DFT results

According to PET-OMat-S (machine-learned potential), LiAgSnSb2 [P-4m2, No. 115] has a unit cell volume (Z = 1) of 142.2 Å³.

According to r²SCAN, simple cubic Ge has a unit cell volume of 19.10 Å³, a number of atoms in the cell of 1 and a volume per atom of 19.10 Å³.

At the GGA-PBE level, In2Al3N5 [R-3m, No. 166] shows a unit cell volume (hexagonal axes) of 307.6 Å³, a number of atoms in the cell of 30 and a volume per atom of 10.25 Å³.

According to r²SCAN, Ba2Fe2O5 [Cmcm, No. 63] has a unit cell volume of 668.5 Å³, a number of atoms in the cell of 36 and a volume per atom of 18.57 Å³.

According to GGA-PBEsol, BaMg2Se3 [Immm, No. 71] has a unit cell volume (Z = 2) of 309.3 Å³.

At the GGA-PBEsol level, LiCuGa2Se2S2 [C2] shows a unit cell volume of 324.3 Å³ and a number of formula units Z of 2.

According to GGA-PBE, Co2Al2Si [P-4c2, No. 116] has a unit cell volume of 255.2 Å³, a number of formula units Z of 4 and a volume per atom of 12.76 Å³.

At the r²SCAN level, Ti4IrPd [P4/mmm, No. 123] shows a unit cell volume (Z = 1) of 93.54 Å³.

According to r²SCAN, ScRh5 [Cmmm, No. 65] has a unit cell volume (12 atoms) of 173.8 Å³ and a volume per atom of 14.48 Å³.

According to MACE-MPA-0 (machine-learned potential), LaSmBiO2 [P4/mmm, No. 123] has a unit cell volume (10 atoms) of 229.5 Å³.

According to r²SCAN, BaHfP2 [R-3m, No. 166] has a unit cell volume (hexagonal axes, Z = 3) of 293.8 Å³.

According to HSE06, CsRbNaP [P6_3mc, No. 186] has a unit cell volume of 303.4 Å³ and a number of atoms in the cell of 8.

According to MACE-MPA-0 (machine-learned potential), Pb3HgSeTe3 [Amm2, No. 38] has a unit cell volume of 558.4 Å³ and a number of formula units Z of 2.

According to r²SCAN, LaScSb [I4/mmm, No. 139] has a unit cell volume (12 atoms) of 348.1 Å³.

At the r²SCAN+rVV10 level, Nb2SiS10 [P2_12_12, No. 18] shows a unit cell volume (52 atoms) of 1280 Å³.

At the r²SCAN level, KLaZrSnO6 [I-4, No. 82] shows a unit cell volume of 271.8 Å³, a number of formula units Z of 2 and a volume per atom of 13.59 Å³.